r²SCAN run on SrPd3AgIn (space group P-6m2) finished: ΔE_f = -0.5 eV atom⁻¹